DFT results

Formula  Space group  Functional  Remark  Result
MgBeF4  Pmn21, No. 31  PBE  -  net magnetic moment 0.00 μB per formula unit
Mg4(SO2)(SO4)4  P21/m  r2SCAN+rVV10  -  total magnetic moment per formula unit 0.00 μ_B
Lu2NiRhO6  P21/c, No. 14  r2SCAN+U  -  magnetic moment per formula unit 1.0 μB
MgZr(SO4)3  R3c, No. 161  r²SCAN  -  magnetic moment 0.00 μB per formula unit
Ba4BiAu7F32  P1, No. 1  r²SCAN  -  magnetic moment 0.00 μB per formula unit
Ca5Ge2N6  C2/m  r²SCAN  -  total magnetic moment per formula unit 0.00 μ_B
PtNi  R-3m, No. 166  PBE  -  magnetic moment 0.97 μB per formula unit
Gd2Au2Sn  P4/mbm, No. 127  r²SCAN  -  total magnetic moment 0.00 μB per formula unit
LaCrSi2  Cmcm, No. 63  r²SCAN  not the ground state  magnetic moment 2.94 μB/formula unit
Mn2Se3O9  P63/m  PBE+U  another spin order may be lower  magnetic moment 7.99 μB per formula unit
Ti3Sn2B4  P-3m1, No. 164  r²SCAN  -  total magnetic moment per formula unit 0.00 μ_B
KMnW2O8  P-1, No. 2  PBE+U  -  magnetic moment 0.00 μB per formula unit